First-principles data

Lu5YCu4 [P4/mmm], element: Y; a learned potential, harmonic, on a structure that the potential relaxed and DFT didn't; ratio of the lowest phonon gap's upper edge to its lower (1 if there is no gap) by a learned potential 1; zero-point energy by a learned potential 18.5 meV per atom; vibrational entropy at 298 K by a learned potential 448 J/(mol K); mean frequency of Y's vibrations by a learned potential 110 cm⁻¹; root-mean-square displacement of Y along one axis at 298 K by a learned potential 0.099 Å
KBiHfS₄ [#25]; PET-MAD, harmonic (on a structure that the potential relaxed and DFT didn't); ratio of the lowest phonon gap's upper edge to its lower (1 if there is no gap) by a learned potential 1.05; zero-point energy by a learned potential 31.5 meV per atom; vibrational entropy at 298 K by a learned potential 245.0 J/(mol K); harmonic heat capacity at 298 K by a learned potential 163.1 J/(mol K)
NaCa₄LaN₂ [#166]; PET-MAD, harmonic, on a structure that the potential relaxed and DFT didn't; ratio of the lowest phonon gap's upper edge to its lower (1 if there is no gap) by a learned potential 1.08; zero-point energy by a learned potential 34.6 meV per atom; vibrational entropy at 298 K by a learned potential 256.0 J/(mol K)
SrCo₂H₆ [#162]; a learned potential, harmonic, on a structure that the potential relaxed and DFT didn't; ratio of the lowest phonon gap's upper edge to its lower (1 if there is no gap) by a learned potential 1.3; zero-point energy by a learned potential 147.2 meV per atom; vibrational entropy at 298 K by a learned potential 116.1 J/(mol K)
ScPd₂In [#225]; a learned potential, harmonic, on a structure that the potential relaxed and DFT didn't; ratio of the lowest phonon gap's upper edge to its lower (1 if there is no gap) by a learned potential 1.29; zero-point energy by a learned potential 25.1 meV per atom; vibrational entropy at 298 K by a learned potential 154.8 J/(mol K)
La₃AgSnS₇ [#173]; a learned potential, harmonic, on a structure that the potential relaxed and DFT didn't; ratio of the lowest phonon gap's upper edge to its lower (1 if there is no gap) by a learned potential 1.04; zero-point energy by a learned potential 35.0 meV per atom; vibrational entropy at 298 K by a learned potential 386 J/(mol K)
NaInGeTe₄ [#82], element: In; PET-OMAD, harmonic (on a structure that the potential relaxed and DFT didn't); ratio of the lowest phonon gap's upper edge to its lower (1 if there is no gap) by a learned potential 1.1; zero-point energy by a learned potential 20.5 meV per atom; vibrational entropy at 298 K by a learned potential 329.7 J/(mol K); harmonic heat capacity at 298 K by a learned potential 169.4 J/(mol K); mean frequency of In's vibrations by a learned potential 106 cm⁻¹; root-mean-square displacement of In along one axis at 298 K by a learned potential 0.183 Å
Ba₂VO₃F₃ [#8]; PET-MAD, harmonic (on a structure that the potential relaxed and DFT didn't); ratio of the lowest phonon gap's upper edge to its lower (1 if there is no gap) by a learned potential 1.19; zero-point energy by a learned potential 53.6 meV per atom; vibrational entropy at 298 K by a learned potential 243.0 J/(mol K); harmonic heat capacity at 298 K by a learned potential 185.4 J/(mol K)
Zr2Cu [I4/mcm]; PET-MAD, harmonic (on a structure that the potential relaxed and DFT didn't); ratio of the lowest phonon gap's upper edge to its lower (1 if there is no gap) by a learned potential 1; zero-point energy by a learned potential 24.6 meV per atom; vibrational entropy at 298 K by a learned potential 114.0 J/(mol K); harmonic heat capacity at 298 K by a learned potential 72.0 J/(mol K)
U3O6F [C2/m]; PET-OMat, harmonic, on a structure that the potential relaxed and DFT didn't; ratio of the lowest phonon gap's upper edge to its lower (1 if there is no gap) by a learned potential 1; zero-point energy by a learned potential 50.5 meV per atom; vibrational entropy at 298 K by a learned potential 253 J/(mol K)
Bi2MnO6 [P312]; a learned potential, harmonic, on a structure that the potential relaxed and DFT didn't; ratio of the lowest phonon gap's upper edge to its lower (1 if there is no gap) by a learned potential 1.18; zero-point energy by a learned potential 62.7 meV per atom; vibrational entropy at 298 K by a learned potential 195.3 J/(mol K)
Na₄MoO₅ [#2]; PET-MAD, harmonic (on a structure that the potential relaxed and DFT didn't); ratio of the lowest phonon gap's upper edge to its lower (1 if there is no gap) by a learned potential 1.03; zero-point energy by a learned potential 59.9 meV per atom; vibrational entropy at 298 K by a learned potential 211 J/(mol K); harmonic heat capacity at 298 K by a learned potential 200 J/(mol K)
Hf₂Ta₅Ga [#123]; PET-OMat, harmonic, on a structure that the potential relaxed and DFT didn't; ratio of the lowest phonon gap's upper edge to its lower (1 if there is no gap) by a learned potential 1; zero-point energy by a learned potential 21.0 meV per atom; vibrational entropy at 298 K by a learned potential 336.8 J/(mol K)
NbAuAl [#194]; PET-MAD, harmonic (on a structure that the potential relaxed and DFT didn't); ratio of the lowest phonon gap's upper edge to its lower (1 if there is no gap) by a learned potential 1.3; zero-point energy by a learned potential 31.5 meV per atom; vibrational entropy at 298 K by a learned potential 104.7 J/(mol K); harmonic heat capacity at 298 K by a learned potential 69.9 J/(mol K)
Li₂BeF₄ (FLiBe) [#63]; a learned potential, harmonic, on a structure that the potential relaxed and DFT didn't; ratio of the lowest phonon gap's upper edge to its lower (1 if there is no gap) by a learned potential 1.13; zero-point energy by a learned potential 72.3 meV per atom; vibrational entropy at 298 K by a learned potential 123.9 J/(mol K); vs observed: Li2BeF4 (R-3): standard entropy 31.2 cal/(mol K) (298 K)
KSrNbO₄ [#129]; a learned potential, harmonic, on a structure that the potential relaxed and DFT didn't; ratio of the lowest phonon gap's upper edge to its lower (1 if there is no gap) by a learned potential 1.02; zero-point energy by a learned potential 55.2 meV per atom; vibrational entropy at 298 K by a learned potential 170.8 J/(mol K)
LuU₂N₃ [#139]; PET-OMat, harmonic, on a structure that the potential relaxed and DFT didn't; ratio of the lowest phonon gap's upper edge to its lower (1 if there is no gap) by a learned potential 1.53; zero-point energy by a learned potential 48.5 meV per atom; vibrational entropy at 298 K by a learned potential 156.6 J/(mol K)
TlInF₄ [#63]; PET-MAD, harmonic (on a structure that the potential relaxed and DFT didn't); ratio of the lowest phonon gap's upper edge to its lower (1 if there is no gap) by a learned potential 1.35; zero-point energy by a learned potential 38.0 meV per atom; vibrational entropy at 298 K by a learned potential 207.0 J/(mol K); harmonic heat capacity at 298 K by a learned potential 133.8 J/(mol K)
LuSiB₃O₈ [#14]; a learned potential, harmonic, on a structure that the potential relaxed and DFT didn't; ratio of the lowest phonon gap's upper edge to its lower (1 if there is no gap) by a learned potential 1.03; zero-point energy by a learned potential 115.6 meV per atom; vibrational entropy at 298 K by a learned potential 144 J/(mol K)
RbKPb₂O₃ [#155]; a learned potential, harmonic, on a structure that the potential relaxed and DFT didn't; ratio of the lowest phonon gap's upper edge to its lower (1 if there is no gap) by a learned potential 1.56; zero-point energy by a learned potential 35.9 meV per atom; vibrational entropy at 298 K by a learned potential 257.6 J/(mol K)
AcAsS [#11]; PET-MAD, harmonic (on a structure that the potential relaxed and DFT didn't); ratio of the lowest phonon gap's upper edge to its lower (1 if there is no gap) by a learned potential 1; zero-point energy by a learned potential 27.0 meV per atom; vibrational entropy at 298 K by a learned potential 112.2 J/(mol K); harmonic heat capacity at 298 K by a learned potential 71.4 J/(mol K)
MoO3 [P21/m]; a learned potential, harmonic, on a structure that the potential relaxed and DFT didn't; ratio of the lowest phonon gap's upper edge to its lower (1 if there is no gap) by a learned potential 1.01; zero-point energy by a learned potential 76.2 meV per atom; vibrational entropy at 298 K by a learned potential 78.4 J/(mol K); vs observed: MoO3 (orthorhombic, Pnma): standard entropy 77.7 J/(mol K) (298 K)
NaYPt₂P₂ [#194]; a learned potential, harmonic, on a structure that the potential relaxed and DFT didn't; ratio of the lowest phonon gap's upper edge to its lower (1 if there is no gap) by a learned potential 1.8; zero-point energy by a learned potential 31.4 meV per atom; vibrational entropy at 298 K by a learned potential 215.4 J/(mol K)
Ba₂PbTiO₆ [#1]; a learned potential, harmonic, on a structure that the potential relaxed and DFT didn't; ratio of the lowest phonon gap's upper edge to its lower (1 if there is no gap) by a learned potential 1.09; zero-point energy by a learned potential 53.4 meV per atom; vibrational entropy at 298 K by a learned potential 247 J/(mol K)